DFT (r2SCAN) run on intermetallic Ca3Mg2Pt3 (P63/mcm) finished: resistivity times mean free path along worst axis = 36.3 ×10⁻¹⁶ Ω m²
DFT (r2SCAN) run on intermetallic Ba2AuAl2 (C2/c) finished: resistivity times mean free path along worst axis = 56.3 ×10⁻¹⁶ Ω m²
DFT (r2SCAN) run on intermetallic Sr3In3Al2 (C2/m) finished: resistivity times mean free path along worst axis = 29.6 ×10⁻¹⁶ Ω m²
DFT (r2SCAN) run on Co2RuGaC (P4/mmm) finished: resistivity times mean free path along worst axis = 36.2 ×10⁻¹⁶ Ω m²
DFT (r2SCAN) run on ErNiGe3 (Cmmm) finished: resistivity times mean free path along worst axis = 51.7 ×10⁻¹⁶ Ω m²
DFT (r2SCAN) run on La2PdPt3Si4 (P-4m2) finished: resistivity times mean free path along worst axis = 41.9 ×10⁻¹⁶ Ω m²
DFT (r2SCAN) run on intermetallic Ca3Pd4In4 (Immm) finished: resistivity times mean free path along worst axis = 22.0 ×10⁻¹⁶ Ω m²
DFT (r2SCAN) run on Ca2Pt2P (C2/c) finished: resistivity times mean free path along worst axis = 67.5 ×10⁻¹⁶ Ω m²